Within G0W0 with the Bethe-Salpeter equation (from r²SCAN), F2NaO2V (P21, monoclinic) (remark: estimated for the indirect exciton, with the direct one at 3.08 eV) is found to have a calculated optical gap by G0W0 and the Bethe-Salpeter equation of 2.43 eV.

Within G0W0 with the Bethe-Salpeter equation (from r²SCAN), B2F10Si (I-4m2, tetragonal) is found to have a calculated optical gap by G0W0 and the Bethe-Salpeter equation of 11.77 eV, an energy of the lowest direct exciton by G0W0 and the Bethe-Salpeter equation of 11.77 eV and a calculated binding energy of the exciton that the optical gap counts of 2.83 eV.